Simulation summary

Calculations on Nb3Cr2 (P4/mmm) with mBEEF yield a formation energy of 0.15 eV/atom.
With HSE06, we obtain for GaB4N4Sb (Imm2) a formation energy of -0.14 eV/atom.
With r²SCAN, we obtain for BaAu3Ga4 (P4/mmm) a formation energy of -0.49 eV/atom.
With r²SCAN, we obtain for CaGa3(BO3)4 (R32) a formation energy of -2.40 eV/atom.
With r²SCAN, we obtain for RhPdGe (Pnma) a formation energy of -0.51 eV/atom.
With r2SCAN+rVV10, we obtain for K2Sc8S9 (P6_3/mmc) a formation energy of -2.00 eV/atom.
With r2SCAN+rVV10, we obtain for Cs2H2Cl3F (Fmm2) a formation energy of -1.76 eV/atom.
With r²SCAN, we obtain for KHSiO3 (Cmce) a formation energy of -2.34 eV/atom.
With r2SCAN+rVV10, we obtain for RbInOSe (Pmc21) a formation energy of -1.37 eV/atom.
Calculations on Cr4As3 (Cm) with r²SCAN yield a formation energy of -0.31 eV/atom.
Calculations on Tl2MnHf2S6 (C2/m) with r²SCAN yield a formation energy of -1.34 eV/atom.
With r²SCAN, we obtain for MnFeRh6 (P4/mmm) a formation energy of -0.17 eV/atom.
With LDA, we obtain for BaAg2SiSe4 (I-42m) a formation energy of -0.75 eV/atom.
With r2SCAN+rVV10, we obtain for C6H4Cl2N2O (C2/c) a formation energy of -0.20 eV/atom.
With r2SCAN+rVV10, we obtain for Co3In2P4 (P2_1/m) a formation energy of -0.30 eV/atom.
Calculations on BaSn3S4 (P21/m) with HSE06+D3 yield a formation energy of -1.00 eV/atom.
With r²SCAN, we obtain for GdNpRu2 (P4/mmm) a formation energy of -0.31 eV/atom.
With r2SCAN+U, we obtain for Ac2ZnMnO6 (C2/m) a formation energy of -2.91 eV/atom.
With r²SCAN, we obtain for BaSn2 (P6_3/mmc) a formation energy of -0.67 eV/atom.
Calculations on SrCeAg2Br8 (P-1) with r2SCAN+rVV10 yield a formation energy of -1.44 eV/atom.
In experiments on V2O5 (Pmmn), the formation enthalpy is -1558 kJ/mol, or -2.3064 eV/atom (298 K). Calculations on V2O5 (vanadium pentoxide) (C2/m) with r2SCAN+rVV10 yield a formation energy of -2.36 eV/atom.
Calculations on TlAg(SeO3)2 (C2/c) with r²SCAN yield a formation energy of -0.72 eV/atom.
Calculations on Sr4V2O4(Se2O5)(SeO3)4 (Fdd2) with HSEsol yield a formation energy of -1.87 eV/atom.
With r²SCAN, we obtain for Ce4NiOS6 (P6_3mc) a formation energy of -2.28 eV/atom.
With r2SCAN+D3, we obtain for AlB2-type YB2 (P6/mmm) a formation energy of -0.66 eV/atom.
Calculations on Sc3Ni7Cu2 (R-3m) with r²SCAN yield a formation energy of -0.37 eV/atom.
With r2SCAN+rVV10, we obtain for Ba2ZnCoO2Te2 (P3m1) a formation energy of -1.73 eV/atom.
With PET-MAD-S 1.6+D3(BJ) (machine-learned potential), we obtain for HfSe2I2 (P-1) a formation energy of -1.13 eV/atom.
Calculations on Hf2Ti4CN5 (P3m1) with PET-MAD-S 1.6 (machine-learned potential) yield a formation energy of -1.82 eV/atom.
With r2SCAN+rVV10, we obtain for Ti6Ga2C3Bi2 (P-3m1) a formation energy of -0.73 eV/atom.
Calculations on Sc4PdGaAl2 (R-3m) with r²SCAN yield a formation energy of -0.59 eV/atom.
With r²SCAN, we obtain for ZrAgGa2 (P4/mmm) a formation energy of -0.41 eV/atom.